Calculated properties

| compound | space group | theory | result |
|---|---|---|---|
| Y2IrPdAl4 | Amm2 | DFT (r2SCAN) | DOS at EF with SOC 0.55 per eV per atom |
| Co3Ir | I4/mmm | DFT (r2SCAN) | DOS at EF with SOC 0.75 per eV per atom; atomization energy per atom with SOC 5.05 eV atom⁻¹ |